According to r²SCAN+rVV10 with HSE06 band edges, P on S's site in Cu2MoS4 (P-42m) (in the growth that favours it most) has a formation energy with Fermi level in mid gap of 2.13 eV.

According to hybrid DFT (HSE06), C8H20N6S2 (Cc, no. 9) has a calculated band gap of 4.7 eV.

At the r²SCAN+rVV10 shifted to the HSE06 gap level, TlAg3ZrSe4 (P-43m) shows an onset of direct absorption at 10 per μm of 3.32 eV, a direct absorption at 589 nm of 0.00 per μm and an efficiency of an ideal solar cell 0.5 μm thick by direct absorption of 2.5 %.

According to r²SCAN+rVV10, CsCo2Se3 (Cmcm, no. 63) has a calculated band gap of 0.0 eV.

At the mBEEF level, the (010) surface plane of SrPt2As2 (P21/c, no. 14) (film thickness 8.9 Å) (remark: doubtful: it includes the strain energy of another functional's geometry) shows a surface energy of 0.6 J/m2.

At the DFT (r2SCAN) level, V2SiO4 (Imma, no. 74) shows a volume of 10 Å³/atom.

According to DFT (r2SCAN), the V_O (q = 0) defect in ilmenite-type MgGeO3 (O-rich) has a unrelaxed formation energy of 5.91 eV and a change of net moment of 0.0 μB.

At the DFT (r2SCAN) level, RbSrFe4P4 (P4/mmm, no. 123) shows a volume of 19 Å³/atom.

According to DFT (r2SCAN), Ir2ZnIn4 (R-3m, no. 166) has a calculated band gap with spin-orbit coupling of 0.00 eV.

According to DFT (r2SCAN), Pd2AgSb2 (C2/m, no. 12) (remark: metallic, and in good metals electrons carry most of the heat) has a bulk over shear modulus of 4.03, a longitudinal sound speed of 3.84 km/s, a transverse sound speed of 1.66 km/s, a mean sound speed of 1.87 km/s, a Debye temperature of 204 K and a minimum lattice thermal conductivity of 0.53 W/(m K).

According to r²SCAN shifted to the HSE06 gap, Li2MgHfO4 (I-4m2) has a refractive index at long wavelengths of 1.84, an electronic permittivity of 3.40, a refractive index at 589 nm of 1.87, a birefringence at long wavelengths of 0.063, a birefringence at 589 nm of 0.067 and a Abbe number of 51.

According to DFT (r2SCAN), CuBS2 (I-42d, no. 122) has a thermal expansion at 300 K (a) of 12.7 ppm/K, a thermal expansion at 300 K (b) of 12.7 ppm/K and a thermal expansion at 300 K (c) of 0.3 ppm/K.

At the HSE06 + spin-orbit coupling level, HfPtSi (Pnma) shows a undoped carriers of each sign (300 K) of 8.6e+19 per cm³, a undoped carriers of each sign (600 K) of 1.4e+20 per cm³ and a undoped carriers of each sign (900 K) of 2.2e+20 per cm³.

According to DFT (r2SCAN), AlGa4Sb3As2 (R3m) has a formation energy of -0.3 eV/atom.

At the DFT (r2SCAN) level, SmCoSb2 (P4/nmm) shows a volume of 23 Å³/atom.

At the DFT (r2SCAN) level, BaSrPb4Te6 (C2/m, no. 12) (-2.4% [010] uniaxial strain) shows a mean electronic relative permittivity of 12.84 and a long-wavelength refractive index (mean over directions) of 3.583.

According to r²SCAN+rVV10, Cs2Sr2BiP (P4mm, no. 99) has an electron mass (in the ab plane) of 0.22 m_e and an electron mass (along c) of 0.27 m_e.

At the DFT (r2SCAN) level, Nb3S5 (P1, no. 1) shows a volume of 18 Å³/atom.

At the r²SCAN+U level, BaSr7MnFe7O24 (R3m) shows a quadrupole coupling size (Mn) of 1.22 MHz and a highest NQR line (Mn) of 0.366 MHz.

According to r²SCAN+rVV10 with HSE06 band edges, a cubic Ag(111)/hexagonal NaO(10-10) Schottky contact (remark: this method failed a lab check: a barrier's change between two metals on one substrate) has an electron barrier of 2.09 eV and a hole barrier of 1.88 eV.

At the r²SCAN shifted to the HSE06 gap + spin-orbit coupling level, Rb3CaPb2Br9 (P-3m1, no. 164) shows a calculated onset above band gap of 0.03 eV, an onset of direct absorption at 10 per μm of 3.14 eV, a direct absorption at 589 nm of 0.00 per μm and an efficiency of an ideal solar cell 0.5 μm thick by direct absorption of 8.8 %.

At the r²SCAN+rVV10 level, InAl3Sb4 (P3m1, no. 156) shows a bulk modulus of 54 GPa.

According to DFT (r2SCAN), the (100) surface plane of Sc5SiTe4 (I4/m, no. 87) (top layer ScTe, then ScSi) has a work function of 3.5 eV.

According to r²SCAN with HSE06 band edges, the V_C defect in Y4C7 (P21/c, no. 14) (Wyckoff 2a (0, 0, 0), at the chemical potential limit that most favors the defect) has a formation energy with Fermi level in mid gap of -0.31 eV.